DFT results

PBEsol+DMFT predicts that CrFe2Ni in P4/mmm (at 2.5 GPa) has a Sommerfeld coefficient γ of 34.944 mJ/(mol K²).

PBEsol+DMFT gives CsCl-type RhIn (+1.5% uniaxial strain along [111]) a Sommerfeld coefficient γ of 4.530 mJ/(mol K²).

PBEsol+DMFT predicts that HfFeRhTl in F-43m, no. 216 has a Sommerfeld coefficient γ of 3.256 mJ/(mol K²).

PBEsol+DMFT predicts that body-centered cubic vanadium metal (V) has a Sommerfeld coefficient γ of 5.526 mJ/(mol K²). As measured, it has a Sommerfeld coefficient of 9.82 mJ/(mol K²).

PBEsol+DMFT predicts that HfTi3Ga2N2 in P3m1, no. 156 has a Sommerfeld coefficient γ of 8.688 mJ/(mol K²).

PBEsol+DMFT gives Mo2PtCo5 in Amm2 a Sommerfeld coefficient γ of 38.808 mJ/(mol K²).

PBEsol+DMFT predicts that Hf4TiC2N3 in Immm has a Sommerfeld coefficient γ of 9.04 mJ/(mol K²).

PBEsol+DMFT gives Fe6Mg2SnPb3 in Imm2 (at 9 GPa) a Sommerfeld coefficient γ of 337.2 mJ/(mol K²).